Computed values

MgCr2O4 [Cmcm], (130) face, terminated by O over Mg
functional: r2SCAN+U
surface energy σ: 1.48 J/m2

Mn2GeO4 [Pbam], (010) surface, ending in O over Mn
functional: r2SCAN+U
surface energy σ: 1.14 J/m2

ScPt2Si2 [P4/nmm], (100) surface, 5.8 Å film
functional: r2SCAN+SOC
remark: doubtful: it includes the strain energy of another functional's geometry
surface energy σ: 1.65 J/m2

Li4Fe3CoAs4 [P-42m], (001) face
functional: r2SCAN
surface energy σ: 0.36 J/m2

ZnSe [Fm-3m], (311) face
functional: r2SCAN
remark: perhaps lowered by a distortion
surface energy σ: 0.21 J/m2
observed: ZnSe (F-43m): surface energy = 0.6 J/m² ((110) face, fracture energy, fracture experiments)

Li10Au3Zn4GaAl2As10 [C2], (111) surface
functional: r2SCAN
surface energy σ: 0.53 J/m2

PbGa2GeS6 [Fdd2], (011) face
functional: r2SCAN+rVV10
surface energy σ: 0.39 J/m2

RhZn2Ga [Cmme], (011) surface
functional: r2SCAN+rVV10
surface energy σ: 1.43 J/m2

ordered Cd0.75Zn0.25Te [P-43m], (100) face
functional: r2SCAN+rVV10
surface energy σ: 0.47 J/m2

YCu8 [R-3m], (01-12) face
functional: r2SCAN
surface energy σ: 1.56 J/m2

Sc5O7 [C2/m], (20-3) face
functional: r2SCAN
surface energy σ: 1.13 J/m2

Co2AlSi2 [P-3m1], (10-10) face, spin-restricted
functional: r2SCAN
surface energy σ: 1.94 J/m2

PtTe7Se32 [P1], (001) surface
functional: r2SCAN+rVV10
remark: perhaps lowered by a distortion
surface energy σ: 0.27 J/m2

C5H10CuO6 [P21], (001) surface, ending in O over 2 H
functional: r2SCAN+rVV10
surface energy σ: 0.17 J/m2

Y6RuRh5 [Cmmm], (021) face, terminated by half a plane of Rh over Y, Rh, Y, Rh, Y and Ru
functional: r2SCAN
surface energy σ: 1.63 J/m2

luzonite-type In0.25Ga0.75As, (100) face, terminated by half a plane of Ga over 2 As
functional: r2SCAN+rVV10
surface energy σ: 0.97 J/m2